[r²SCAN] SrZrSi (Pmmn, #59) (remark: the magnetic order is undecided): maximum atomic magnetic moment μ_max = 0.31 μB, saturation magnetization = 0.02 T, absolute DOS spin polarization at EF = 0.00 %